Simulation summary

[HSE06 with spin–orbit coupling] CaBi6V4O20 in P-1, electrons (remark: The electrons are so heavy that they may hop rather than move in bands, which the calculation assumes): (PF/τ)_max (300 K) = 5.5 ×10¹⁰ W/(m K² s), (PF/τ)_max (600 K) = 5.1 ×10¹⁰ W/(m K² s), (PF/τ)_max (900 K) = 5.5 ×10¹⁰ W/(m K² s)
[HSE] Mg2PI in #33: formation enthalpy = -0.80 eV per atom
[r2SCAN+rVV10] C7H13CoN12 in #2: effective mass of electrons = 27.00 mₑ
[HSE] ZrTaVCo3Sn2Bi in #8: calculated energy gap = 1.37 eV
[r2SCAN with HSE06 band edges] Y4Ga2O9 in P21/c, interstitial O, in the growth that favours it most: midgap formation energy = 0.96 eV
[r²SCAN] amorphous W56N39Pd5 (remark: a learned potential made the glass): Kubo–Greenwood ρ_dc at 300 K = 257 μΩ cm
[HSE] zinc(II) oxide, nearest-neighbor H_i–N_O pair: binding energy of the complex (Fermi level in the middle of the gap, positive = bound) = 1.38 eV, binding energy of the complex (Fermi level at the conduction band minimum, positive = bound) = 1.50 eV, binding energy of the complex (neutral defects, positive = bound) = 2.64 eV
[HLE17] MnZrS3 in #11: maximum local spin moment = 4.433 μB